DFT results

Q: What does HSE06 give for rhombohedral Hf1 O6 V3 [#148] (under biaxial strain of -2.4% in the (0001) plane)?
A: The lattice strain Δd/d<sub>0</sub> of the (0001) planes is 1.905 %.